{"formula": "Li2CaAsP", "sg": "I4mm, no. 107", "xc": "SCAN+rVV10", "unit cell volume [Å³]": 178.6, "number of atoms in the cell": 10}
{"formula": "HoHg3", "sg": "P63/mmc", "xc": "DFT-r2SCAN", "volume of the unit cell (8 atoms) [Å³]": 183.8}
{"formula": "CoWAs2", "sg": "P6_3/mmc, no. 194", "xc": "DFT (LDA)", "unit cell volume (8 atoms) [Å³]": 116.0}
{"formula": "SrIrPd", "sg": "Imma, no. 74", "xc": "SevenNet-0 (machine-learned potential)", "unit cell volume [Å³]": 242.0, "number of atoms in the cell": 12}